Simulation summary

Task: estimate the r²SCAN result for tetragonal ScGaGe2 in I4/mmm.
Answer: energy above the ground-state hull 147 meV per atom, cohesive energy 3.98 eV atom⁻¹, electronic DOS g(EF) 0.32 per eV per atom, Sommerfeld parameter γ from the bare DOS at EF 3.04 mJ/(mol K²) and density 6.12 g/cc

Task: estimate the r²SCAN result for tetragonal Fe5Pt4 in I4/mmm.
Answer: energy above the ground-state hull 61 meV per atom, cohesive energy 5.37 eV atom⁻¹, electronic DOS g(EF) 0.59 per eV per atom, Sommerfeld parameter γ from the bare DOS at EF 12.42 mJ/(mol K²), density 14.18 g/cc and ΔHf (incl. SOC) -0.238 eV atom⁻¹